First-principles data

When Ba21Si2O5 [Fd-3m] is calculated with DFT (r2SCAN), the mean Bader basin volume (Ba) is 44.9 Å³, the mean Bader basin volume (Si) is 53.9 Å³ and the mean Bader basin volume (O) is 16.4 Å³. When Ti (10-10) on a GaF3 (10-14) substrate, fit 4 is calculated with r²SCAN+rVV10, the shortest distance across is 1.97 Å and the interface dipole is -2.91 eV. When ordered Mg0.25Cd0.25Zn0.5Se [P3m1] is calculated with DFT (r2SCAN), the formation energy is -1.0 eV per atom. We ran DFT (r2SCAN) on ZrHf5N3 [C2/m] and found that its electrons per atom (filled shells, Hf 5d) is 2.8, its band centre from the Fermi level (filled shells, Hf 5d) is -2.36 eV, its electrons per atom (filled shells, Zr 4d) is 2.8, its band centre from the Fermi level (filled shells, Zr 4d) is -2.29 eV, its electrons per atom (filled shells, N 2p) is 4.1 and its band centre from the Fermi level (filled shells, N 2p) is -5.25 eV. When a GaFe3Mn(012) slab [P21/m] is calculated with DFT (r2SCAN), the surface energy is 2.1 J/m². We ran r²SCAN+U on FeInCrF6 [C2] and found that its formation energy is -2.6 eV per atom. We ran DFT (r2SCAN) on SnZn2La5 [I4/mcm] and found that its states at the Fermi level per eV per atom of its element (La 5d) is 0.78, its states at the Fermi level per eV per atom of its element (La 4f) is 0.097, its states at the Fermi level per eV per atom of its element (Zn 3d) is 0.009, its states at the Fermi level per eV per atom of its element (Sn 5s) is 0.024 and its states at the Fermi level per eV per atom of its element (Sn 5p) is 0.41. When InZr3N [Pm-3m] is calculated with G0W0@r²SCAN, the lifetime of electrons at 2 eV by G0W0 is 3.5 fs, the inelastic mean free path of electrons at 2 eV by G0W0 is 1.2 nm, the inelastic mean free path of electrons at 5 eV by G0W0 is 0.4 nm, the lifetime of holes at 2 eV by G0W0 is 5.4 fs and the inelastic mean free path of holes at 2 eV by G0W0 is 1.3 nm. When V2CoNi2O8 [Cmce] is calculated with r²SCAN+U, the bulk modulus is 138 GPa. We ran r²SCAN+rVV10 on Bi2ZnBa7O2 [I4/mmm] and found that its mean Bader basin volume (Ba) is 30.2 Å³, its mean Bader basin volume (Zn) is 48.4 Å³, its mean Bader basin volume (Bi) is 61.6 Å³ and its mean Bader basin volume (O) is 16.6 Å³. When C4H14MoN2S4 [P-1] is calculated with r²SCAN+rVV10, the mean Bader basin volume (N) is 12.5 Å³, the mean Bader basin volume (H) is 5.2 Å³, the mean Bader basin volume (Mo) is 14.7 Å³, the mean Bader basin volume (C) is 8.2 Å³ and the mean Bader basin volume (S) is 35.1 Å³. We ran DFT (r2SCAN) on antiperovskite tetramanganese nitride [Pm-3m] and found that its permittivity at 633 nm (ε1) is 7.8 and its permittivity at 633 nm (ε2) is 17. We ran r²SCAN with HSE06 band edges on PdGa on H-terminated diamond(111) (remark: this method failed its lab check) and found that its electron barrier is 4.73 eV and its hole barrier is 0.57 eV. We ran DFT (r2SCAN) on RuFeHf2 [P4/mmm] and found that its states at the Fermi level is 0.27 per eV per atom. When Pd2Mg [I4/mmm] is calculated with DFT (r2SCAN), the volume is 15 Å³ per atom. We ran DFT (r2SCAN) on Ti4GeSb2 [I4/mcm] and found that its volume is 19 Å³ per atom.